Crystal	Symmetry	Functional	Saturation magnetisation μ_0M_s [T]	Spin polarisation at the Fermi level [%]
calcium ruthenium boride CaRu3B2	P6/mmm, no. 191	r2SCAN	0.25	-49
EuCrAmZrO6	F-43m	r2SCAN+U	1.47	100